Calculated properties

Compound	Space group	Functional	Volume of the unit cell (8 atoms) [Å³]
Sc3Mo	Immm	HSE06	168.3